Simulation summary

HSE03+SOC gives Cr3Si-type Nb₃Rh a unit cell volume of 134.8 Å³, a number of atoms in the cell of 8 and a volume per atom of 16.85 Å³.
GGA-PBEsol predicts that monoclinic YHf in C2/m has a unit cell volume of 203.1 Å³ and a number of formula units Z of 4.
PET-MAD-S 1.6 (machine-learned potential) predicts that orthorhombic Cu₄Sc₄Se₇S in Imm2 has a unit cell volume of 759.5 Å³ and a number of formula units Z of 2.
r2SCAN+rVV10 predicts that monoclinic Rb₂SrUTe₄ in P2/m has a unit cell volume of 316.9 Å³ and a number of atoms in the cell of 8.
PBE+D3(BJ) gives BiTaAs2Cl2 in P-6m2 a unit cell volume of 128.5 Å³, a number of formula units Z of 1 and a volume per atom of 21.41 Å³.
r2SCAN meta-GGA predicts that monoclinic Cs₂BeF₄ in P2₁/c has a unit cell volume of 571.2 Å³ and a number of atoms in the cell of 28.
r2SCAN+rVV10 predicts that monoclinic K₂TlInI₄ in P2/m has a unit cell volume of 340.2 Å³ and a number of formula units Z of 1.
r2SCAN+D3 gives monoclinic RbOH·H₂O in Cm a unit cell volume of 136.2 Å³ and a number of atoms in the cell of 12.
MACE-MPA-0 (machine-learned potential) predicts that tetragonal TaMo₅Ir₂ in P4̄m2 has a unit cell volume of 124.8 Å³, a number of formula units Z of 1 and a volume per atom of 15.60 Å³.
r2SCAN meta-GGA gives Ba2BiNbO6 in R-3 a unit cell volume (hexagonal axes, 30 atoms) of 473.7 Å³ and a volume per atom of 15.79 Å³.
r2SCAN meta-GGA predicts that tetragonal MnNi₇Bi₂As₂ in I4/mmm has a unit cell volume of 378.5 Å³ and a number of atoms in the cell of 24.
GGA-PBE predicts that tetragonal LaYNi₂O₆ in P4/mmm has a unit cell volume (10 atoms) of 108.7 Å³.
r2SCAN meta-GGA predicts that Ti3V2Mn3 in Immm has a unit cell volume (16 atoms) of 217.9 Å³.
GGA-PBEsol predicts that orthorhombic InGa₂Al₂P₅ in Imm2 (remark: doubtful: it relaxed to a cell whose proportions differ from the given one's by over 8%) has a unit cell volume of 424.8 Å³ and a number of atoms in the cell of 20.
GGA-PBE predicts that tetragonal GeBiGaSe₄ in I4̄m2 has a unit cell volume (Z = 2) of 356.3 Å³ and a volume per atom of 25.45 Å³.
r2SCANh gives rhombohedral Rb₂Ta₄O₁₁ in R3̄c a unit cell volume (hexagonal axes, 102 atoms) of 1282 Å³ and a volume per atom of 12.57 Å³.
r2SCANh gives tetragonal Pb₂ZrTiO₆ in P4mm a unit cell volume (10 atoms) of 136.9 Å³ and a volume per atom of 13.69 Å³.
r2SCAN meta-GGA gives orthorhombic Ti₃Ni₄As₄ in Immm a unit cell volume of 304.3 Å³ and a number of formula units Z of 2.
GGA-PBE gives rock-salt ZrN in Fm-3m a unit cell volume of 98.12 Å³ and a number of formula units Z of 4.
PET-OMAD-S+D3(BJ) (machine-learned potential) gives zinc-blende HgTe a unit cell volume of 266.8 Å³ and a number of formula units Z of 4.
r2SCAN meta-GGA predicts that cubic MoRu₂ in Fd3̄m has a unit cell volume of 354.0 Å³, a number of formula units Z of 8 and a volume per atom of 14.75 Å³.
GGA-PBEsol gives orthorhombic Pb₄HfZrSn₂O₁₂ in Amm2 a unit cell volume (40 atoms) of 559.6 Å³.
r2SCAN meta-GGA gives tetragonal Co₂NiSi₆ in I4/mmm a unit cell volume of 228.7 Å³ and a number of atoms in the cell of 18.
HSE06 hybrid DFT gives monoclinic CaAgI₂Br in C2 a unit cell volume of 691.6 Å³, a number of atoms in the cell of 20 and a volume per atom of 34.58 Å³.
SevenNet-0 (machine-learned potential) gives tetragonal TiZnMg₂ in P4/mmm a unit cell volume (Z = 1) of 73.64 Å³.
r2SCAN meta-GGA gives cubic Hg₃Te₂F₂ in I2₁3 a unit cell volume of 722.1 Å³ and a number of formula units Z of 4.
GGA-PBEsol predicts that rhombohedral BaCdBiBr in R3̄m has a unit cell volume (hexagonal axes) of 830.7 Å³, a number of atoms in the cell of 24 and a volume per atom of 34.61 Å³.
r2SCAN meta-GGA gives Zr2TiTe3 in P63/mmc a unit cell volume (12 atoms) of 286.9 Å³.
r2SCAN meta-GGA predicts that cubic Pt₇Si in Fm3̄m has a unit cell volume of 480.9 Å³ and a number of atoms in the cell of 32.
GGA-PBEsol gives tetragonal Y₄LuP₅ in I4/m a unit cell volume (20 atoms) of 432.2 Å³ and a volume per atom of 21.61 Å³.
r2SCAN+rVV10 gives tetragonal Al₂BiP in I4̄2d a unit cell volume (16 atoms) of 405.8 Å³ and a volume per atom of 25.36 Å³.
SevenNet-0 (machine-learned potential) predicts that monoclinic InAl₃P₂As₂ in Pm has a unit cell volume of 186.8 Å³ and a number of atoms in the cell of 8.